CaPt5 (space group P6/mmm)
functional: PET-OMAD-S (machine-learned potential)
volume: 17.8 Å³/atom